| Crystal | Symmetry | System | Theory | Remark | Result |
|---|---|---|---|---|---|
| NbS2Br2 | C2/m | Zr on Nb's site | r²SCAN+rVV10, against HSE06's band edges | - | defect's deepest level, from the nearer band edge 0.78 eV; defect's donor level, below the conduction-band bottom 2.05 eV; defect's acceptor level, above the valence-band top 1.56 eV; defect's classical barrier to capture 1.41 eV; peak energy of the acceptor's emission 1.27 eV |
| Cu2ZnSiTe2Se2 | C2 | Sb on Se's site | r²SCAN, against HSE06's band edges | - | defect's deepest level, from the nearer band edge 0.35 eV |
| Bi₄Cu₃La₃ | I4̄3d, #220 | magnesium interstitial | a hydrogen-like model (on r²SCAN+rVV10's band mass) | a hydrogen-like estimate | defect's deepest level, from the nearer band edge 0.02 eV |